{"compound": "CsCl-type ErMg(100)/tetragonal Ba2OTe(001)", "method": "r2SCAN+rVV10", "remark": "this method failed a lab check: work of separation", "work of interfacial separation [J/m2]": 0.624}
{"compound": "Ti-terminated Ti5Si3(10−11) (Mn5Si3 structure) with an Os(0001) overlayer", "method": "r2SCAN+rVV10", "remark": "this method failed its lab check", "work of separation (WoS) [J/m2]": 4.91, "work of adhesion Wad (at most 2γ_metal) [J/m2]": 4.91, "contact angle θ [degrees]": 70}
{"compound": "monoclinic ZnV2O6(001)/tetragonal Ga2AsP(100) [zincblende (110)]", "method": "r2SCAN+rVV10", "work of interfacial separation [J/m2]": 0.54, "shortest interatomic distance across the interface [Å]": 1.95, "potential step due to the interface dipole [eV]": 0.07}
{"compound": "orthorhombic Ti6Ge5(010)/orthorhombic Ca2Sn(001)", "method": "r2SCAN+rVV10", "remark": "this method failed a lab check: work of separation", "work of interfacial separation [J/m2]": 1.65}
{"compound": "P-6m2 WC(10-11) on P63/mmc AlTi4N3(0001)", "method": "r2SCAN+rVV10", "work of interfacial separation [J/m2]": 5.04, "shortest interatomic distance across the interface [Å]": 2.31, "contact potential across the interface [eV]": -0.685}
{"compound": "anosovite-type Ta3N5(110)/HfO2(010) [Pbca]", "method": "r2SCAN+rVV10", "work of interfacial separation [J/m2]": 2.00, "shortest interatomic distance across the interface [Å]": 2.00}
{"compound": "F-43m BeTe(110) on Fd-3m Si(110)", "method": "r2SCAN+rVV10", "work of separation (WoS) [J/m2]": 1.98, "shortest interatomic distance across the interface [Å]": 2.20, "interface dipole barrier [eV]": -0.62}
{"compound": "orthorhombic Pd7Se4(110)/orthorhombic Ag3Sn(100)", "method": "r2SCAN+rVV10", "work of interfacial separation [J/m2]": 1.94, "shortest interatomic distance across the interface [Å]": 2.62}
{"compound": "hexagonal TaSi2(10-11)/tetragonal Ca4As2O(101)", "method": "r2SCAN+rVV10", "remark": "this method failed a lab check: work of separation", "work of interfacial separation [J/m2]": 1.82}
{"compound": "WO2(100) (tugarinovite structure) with a Pt3Sn(111) overlayer", "method": "r2SCAN+rVV10", "remark": "this method failed its lab check", "work of separation (WoS) [J/m2]": 1.96, "work of adhesion Wad (at most 2γ_metal) [J/m2]": 1.96, "contact angle θ [degrees]": 81}
{"compound": "orthorhombic NdRhO3(100)/HfO2(010) [Pbca]", "method": "r2SCAN+rVV10", "work of interfacial separation [J/m2]": 2.64, "shortest interatomic distance across the interface [Å]": 2.00, "potential step due to the interface dipole [eV]": -0.88}
{"compound": "α-SrTa2O6(001)/tetragonal CdZnTe2(100) [zincblende (110)]", "method": "r2SCAN+rVV10", "work of interfacial separation [J/m2]": 0.441, "shortest interatomic distance across the interface [Å]": 2.36, "potential step due to the interface dipole [eV]": -0.570}
{"compound": "Pm-3m TmAu(110) on P-31m Ta2N(10-10)", "method": "r2SCAN+rVV10", "work of interfacial separation [J/m2]": 3.01, "shortest interatomic distance across the interface [Å]": 2.33, "contact potential across the interface [eV]": -0.649}
{"compound": "cubic Ca3BiN(100)/rhombohedral Al2O3(01-12)", "method": "r2SCAN+rVV10", "work of interfacial separation [J/m2]": 1.77, "shortest interatomic distance across the interface [Å]": 1.82, "potential step due to the interface dipole [eV]": -1.04}
{"compound": "cubic CoAl2O4(100)/tetragonal BaTiO3(100)", "method": "r2SCAN+rVV10", "work of interfacial separation [J/m2]": 2.17, "shortest interatomic distance across the interface [Å]": 1.76, "potential step due to the interface dipole [eV]": -0.0441}
{"compound": "rhombohedral Ti5Al2C3(0001)/tetragonal WSi2(110)", "method": "r2SCAN+rVV10", "work of interfacial separation [J/m2]": 5.03, "shortest interatomic distance across the interface [Å]": 2.53, "contact potential across the interface [eV]": 0.53}
{"compound": "cubic TmAu(110)/orthorhombic Sr3GeO(100)", "method": "r2SCAN+rVV10", "remark": "this method failed a lab check: work of separation", "work of interfacial separation [J/m2]": 1.08}
{"compound": "CdF2(111) (fluorite structure) with a Bi(0001) overlayer", "method": "r2SCAN+rVV10", "remark": "this method failed a lab check: a work of adhesion's change between two substrates", "work of separation (WoS) [J/m2]": 0.400, "work of adhesion Wad (at most 2γ_metal) [J/m2]": 0.401}
{"compound": "tetragonal Zr2Si(001)/cubic GeTe(100)", "method": "r2SCAN+rVV10", "remark": "this method failed a lab check: work of separation", "work of interfacial separation [J/m2]": 2.75}
{"compound": "Pd(001) on Mo2C(110) (ζ-Fe2N structure)", "method": "r2SCAN+rVV10", "work of separation (WoS) [J/m2]": 4.20, "work of adhesion Wad (at most 2γ_metal) [J/m2]": 4.20, "contact angle θ [degrees]": 0, "interfacial distance [Å]": 1.46}
{"compound": "cubic Y2O3(110)/rhombohedral ZnTiO3(10-14)", "method": "r2SCAN+rVV10", "work of interfacial separation [J/m2]": 1.69, "shortest interatomic distance across the interface [Å]": 1.86, "potential step due to the interface dipole [eV]": -2.25}
{"compound": "oP10-CrB4(101)/cubic perovskite SrMnO3(100)", "method": "r2SCAN+rVV10", "remark": "this method failed a lab check: work of separation", "work of interfacial separation [J/m2]": 3.35}
{"compound": "R-3m NaErS2(0001) on Pnma Ca2Ge(100), fit 2", "method": "r2SCAN+rVV10", "work of interfacial separation [J/m2]": 1.09, "shortest interatomic distance across the interface [Å]": 2.69, "potential step due to the interface dipole [eV]": -1.99}
{"compound": "Fd-3m PrPt2(110) on Fd-3m NdPt2(110)", "method": "r2SCAN+rVV10", "work of interfacial separation [J/m2]": 3.80, "shortest interatomic distance across the interface [Å]": 2.73, "contact potential across the interface [eV]": 0.432}